Crystal	Space group	Case	Functional	Remark	Result	measured
amorphous Ti-doped Ta2O5 (20 cation % Ti)	-	-	r²SCAN+rVV10	a learned potential made the glass	mass density (ρ) 6.83 g/cm^3	-
Sr4SbAs2	I-42d, #122	-	r²SCAN+rVV10	-	occupation n_4p per As atom 4.8; E_F-referenced center of mass of the occupied As 4p partial DOS -0.93 eV	-
PuNi2GeH	Cmcm	-	r2SCAN meta-GGA	-	heat of formation -0.49 eV per atom	-
intermetallic NiPdPtAl	Pmmm, #47	-	r2SCAN meta-GGA	-	magnitude of the Pd quadrupole coupling constant 110 MHz; highest-frequency Pd NQR line 31.2 MHz; aluminum electric field gradient (V_zz) 0.43 ×10²¹ V/m²; magnitude of the Al quadrupole coupling constant 1.53 MHz; highest-frequency Al NQR line 0.453 MHz	-
barium copper oxide Ba3Cu2O5	Immm, #71	-	r²SCAN+U	-	V/N 16.3 Å³ per atom	-
ordered CdTe0.5Se0.5	I-42d, #122	selenium-on-tellurium antisite (Se_Te), under the most favorable growth conditions for the defect	r²SCAN+rVV10 with HSE06 band edges	-	defect formation enthalpy with the Fermi energy at midgap 0.02 eV	-
magnesium iron hydride Mg2FeH6	Fm-3m, #225	-	r²SCAN shifted to the HSE06 gap	-	direct-transition absorption onset at α = 10 × 10⁴ cm⁻¹ 5.47 eV; α_dir(589 nm) 0.00 per μm; ideal solar cell efficiency η (thickness L = 0.5 μm, direct absorption) 0.0 %	-
BTaO4	F-43m, #216	-	AM05	doubtful	electron effective mass 6.13 m_0	-
intermetallic Ho8CoGa3	P63mc, #186	-	r2SCAN meta-GGA	-	Ho–Co nearest-neighbor distance 2.65 Å; Ho–Ga nearest-neighbor distance 2.91 Å	-
TiMo2S5Se	P3m1, #156	-	rVV10	-	bulk modulus B_0 53 GPa	-
C7H5N	C2/c, #15	-	r²SCAN+rVV10	-	C–H nearest-neighbor distance 1.08 Å; distance between nearest carbon atoms 1.21 Å; C–N nearest-neighbor distance 1.34 Å	-
La4CTe	C2/c, #15	-	r2SCAN meta-GGA	-	g(E_F) 0.71 per eV per atom	-
C11H8N4O7	P-1, #2	-	r²SCAN+rVV10 shifted to the HSE06 gap	-	direct-transition absorption onset at α = 1 × 10⁴ cm⁻¹ 2.85 eV; computed optical absorption onset relative to E_g 0.10 eV; direct-transition absorption onset at α = 10 × 10⁴ cm⁻¹ 2.91 eV; α_dir(589 nm) 0.00 per μm; ideal solar cell efficiency η (thickness L = 0.5 μm, direct absorption) 6.4 %	-
lanthanum copper oxide LaCuO3	P21/c, #14	-	r2SCAN meta-GGA	-	computed largest energy gap near the Fermi level 1.213 eV; computed gap between the highest occupied and lowest unoccupied levels 1.213 eV	-
pyrochlore Y2Ti2O7	Fd-3m	-	r2SCAN meta-GGA	-	calculated density 4.98 g/cm^3; energy of cohesion 7.05 eV per atom	density 5030 kg/m³, or 5.03 g/cm³
Rb4AuI2Cl	P2/m, #10	-	r²SCAN+rVV10	-	ΔE_hull 42 meV per atom; energy of cohesion 2.87 eV per atom; calculated density 4.01 g/cm^3; SOC-corrected formation energy -1.424 eV per atom	-